DFT results

Compound  Space group  Functional  Result
F5 Sb1 Sr1  Pbcm  DFT (r2SCAN)  unit cell volume 433.4 Å³; number of formula units Z 4
C2 Nb1 W1  P31m  r²SCAN+SOC  unit cell volume 139.6 Å³; number of formula units Z 3
Cr1 Ir5  Cmmm  HSEsol  unit-cell volume 163.0 Å³; number of atoms in the cell 12
La5 Lu1 Sb6  C2/m  DFT (r2SCAN)  cell volume V (24 atoms) 818.2 Å³
Au1 Bi1 Na2  Cmcm  DFT-PBEsol  unit cell volume 418.0 Å³; number of atoms in the cell 16
MnP-type PdGe  -  optB88-vdW  unit cell volume (Z = 4) 135.8 Å³
Mg16 O1 S15  I-43m  r²SCANh  unit cell volume (64 atoms) 1389 Å³
As1 H1 Se2  P-1  r²SCAN+rVV10  cell volume 177.2 Å³; number of formula units Z 2
MgAl2H8  P-3m1  PBE+D3(BJ)  volume of the conventional unit cell 133.3 Å³; number of formula units Z 1
ZrTi3Si2Ge2  Pmm2  DFT (LDA)  conventional cell volume 123.7 Å³; number of formula units Z 1
I1 In1 Te1  Pmmn  r²SCAN+rVV10  unit cell volume (6 atoms) 210.4 Å³
In2 Pt1 Te5  P63mc  r²SCAN+rVV10  unit cell volume 455.4 Å³; number of atoms in the cell 16
rock-salt ZrC  Fm-3m  MS-B86bl  cell volume 104.6 Å³; number of atoms in the cell 8
Ca6PSbCl6  P4/mmm  DFT-PBEsol  cell volume V 387.7 Å³; number of atoms in the cell 14
Br6 In1 Rb1  P1  DFT (r2SCAN)  cell volume V 326.0 Å³; number of formula units Z 1
Sr5In3  I4/mcm  r²SCAN+rVV10  unit-cell volume 1249 Å³; number of atoms in the cell 32
Ir1 O6 Rh2  P42/mnm  DFT (r2SCAN)  unit-cell volume (Z = 2) 188.1 Å³
Th3P4-type La3S4  -  DFT-PBEsol  volume of the conventional unit cell 638.4 Å³; number of atoms in the cell 28; volume per atom 22.80 Å³
O2 Pt1  P-3m1  DFT-PBE  unit-cell volume (Z = 1) 44.19 Å³
Ag1 Au2 Zn1  P4/mmm  PET-MAD-S 1.6 (machine-learned potential)  unit cell volume 66.71 Å³; number of atoms in the cell 4
Ni2 Pd1 Si1  Cmcm  DFT (r2SCAN)  volume of the conventional unit cell 193.0 Å³; number of atoms in the cell 16
Ca1 Ta1 Te3  P63/mmc  PET-OMat-S (machine-learned potential)  cell volume V (Z = 2) 300.6 Å³; volume per atom 30.06 Å³
Nb2Re  I4/mmm  DFT (r2SCAN)  unit cell volume (Z = 2) 100.8 Å³
Au1 In5 Pd3 Sn3  Cm  SevenNet-0 (machine-learned potential)  unit-cell volume 561.5 Å³; number of atoms in the cell 24
Co1 Cr1 Ga1 Mn1  Imm2  DFT (r2SCAN)  unit cell volume (Z = 2) 102.9 Å³
Au14 Pt1 Zn1  Amm2  DFT (r2SCAN)  cell volume V 549.8 Å³; number of atoms in the cell 32; volume per atom 17.18 Å³
NbWGa  I4mm  DFT (r2SCAN)  cell volume 97.79 Å³; number of atoms in the cell 6
Al3 Ni2  Immm  DFT-PBEsol  unit cell volume (Z = 2) 130.3 Å³
Co2 La1 Si2  Fmmm  DFT (r2SCAN)  volume of the conventional unit cell (Z = 4) 320.8 Å³
Zr3CuAl3Ge2  P-62m  PET-MAD-S 1.6 (machine-learned potential)  cell volume 153.9 Å³; number of atoms in the cell 9; volume per atom 17.10 Å³
TiMn  Pm-3m  DFT (r2SCAN)  cell volume V (2 atoms) 27.72 Å³
Y8ON  C2  DFT (r2SCAN)  cell volume V (Z = 2) 590.4 Å³